First-principles data

compound; space group; system; functional; remark; result
BaFe2H6 (barium iron hydride); P6/mmm; -; r2SCAN; -; "plasma frequency 1.34 eV; square root of the mean-square Fermi velocity 2.29 ×10⁵ m/s; bulk resistivity × electron mean free path 73.4 ×10⁻¹⁶ Ω m²; ħω_p,min 0.44 eV; maximum Drude plasma frequency 1.61 eV; ρ × λ (best axis) 51.5 ×10⁻¹⁶ Ω m²"
ethylene glycol (C2H6O2); -; O vacancy, position 4a, x/a = 0.01, y/b = 0.65, z/c = 0.89; r2SCAN+rVV10 with HSE06 band edges; Its formation energy is below zero at every Fermi level, so either the crystal takes up this defect in bulk, or a competing phase that would limit it isn't listed; "zero-phonon line for hole capture in charge state -1 7.16 eV; Franck–Condon shift for hole capture at charge -1 0.63 eV; average phonon energy for hole capture in charge state -1 199 meV; classical barrier for nonradiative hole capture in charge state -1 17.01 eV; PL band maximum ħω_max for radiative capture of a VBM hole in charge state -1 6.53 eV; 300 K emission peak width (FWHM) for capture of a VBM hole by the -1 charge state 0.83 eV"
NbVN2 (niobium vanadium nitride); Pmm2; +0.5% [010] uniaxial strain; PBEsol; -; "density of states N(E) averaged over approximately EF ± 0.2 eV 0.136 states/eV per atom; strain energy per atom 0.375 meV/atom; uniaxial stress σ (positive in tension) 2.733 GPa"
CaFeRuGe2; I-4m2; -; r2SCAN; -; "G 55.8 GPa; tensile modulus 143 GPa; Poisson's ratio 0.28; calculated density 6.53 g/cm3; incompressibility K 106 GPa; Ranganathan–Ostoja-Starzewski anisotropy index 0.12"
SrHe2TiF6; Fm-3m; -; r2SCAN+D3(BJ); -; εs 6
Mg-Nb-Co compound MgNbCo2; Fm-3m; -; PBEsol; -; net magnetization 0.3 μB per atom
Sr-Al-Zn-Ga compound SrAlZn2Ga; Imm2; -; PET-OMAD-S (machine-learned potential); -; lowest Γ-point phonon frequency excluding acoustic modes (imaginary reported as negative) 91.99 1/cm
anatase titanium dioxide; I4_1/amd; Mg incorporated on the Ti sublattice adjacent to Mg incorporated on the Ti sublattice; r2SCAN; the host may rearrange around Mg_Ti–Mg_Ti(-1); E_bind for Mg_Ti′ + Mg_Ti^× ⇌ (Mg_Ti-Mg_Ti)′ (> 0 is attractive) 1.17 eV
potassium hexachlorotungstate(IV) (K2WCl6); C2/m; -; r2SCAN+U+rVV10 and HSE06; -; "electronic part of the relative permittivity (εel) 3.07; ionic contribution to the dielectric constant 3.39; real part of the refractive index 1.75; refractive index anisotropy (Δn) 0.027; reflectance in the transparent region below the gap 0.075; electronic polarizability αe 22.9 Å³ per formula unit"
Ca3BeON2; P4/mmm; -; r2SCAN; -; "nearest-neighbour bond length d(Be–N) 1.54 Å; nearest-neighbour bond length d(Ca–O) 2.29 Å"
YUF6 (yttrium uranium fluoride); Fm-3m; -; HSE06; -; max. abs. magnetic moment per U atom (within atomic spheres) 2.50 μ_B
NbMoSn2S8 (niobium molybdenum tin sulfide); C2/m; -; r2SCAN; -; atomic volume 23 Å³ per atom
Mg6ZrS8 (magnesium zirconium sulfide); Fm-3m; electron carriers; r2SCAN+SOC; -; "Seebeck coefficient α for a doping density of 1e+18/cm³ at 900 K -770 μV K⁻¹; Seebeck coefficient α for a doping density of 1e+19/cm³ at 900 K -572 μV K⁻¹; Seebeck coefficient α for a doping density of 1e+20/cm³ at 900 K -374 μV K⁻¹; Seebeck coefficient α for a doping density of 1e+21/cm³ at 900 K -178 μV K⁻¹"
chalcopyrite lithium indium diselenide; -; -; r2SCAN+rVV10 and r2SCAN; -; "highest electromechanical coupling k² in the thickness-shear mode 1.7 %; maximum clamped-film piezoelectric constant e31,f 0.18 C/m²; largest piezoelectric energy harvesting (PEH) figure of merit 0.4 GPa"
Li5WO5 (lithium tungsten oxide); C2/m; -; r2SCAN+U shifted to the HSE06 gap; -; "index of refraction at 589 nm along a principal axis tilted 30° from a 1.96; refractive index n for 589 nm light polarised at 50° to the c axis 2.07; refractive index nb at 589 nm 2.25"
Ni2PtZn4; I4/mmm; -; r2SCAN; -; "n(Ni 3d) per atom summed over filled states 9.1; centre of gravity of the occupied Ni 3d states with respect to the Fermi energy -1.61 eV; n(Pt 5d) per atom summed over filled states 9.3; centre of gravity of the occupied Pt 5d states with respect to the Fermi energy -4.27 eV; n(Zn 3d) per atom summed over filled states 10; centre of gravity of the occupied Zn 3d states with respect to the Fermi energy -7.48 eV"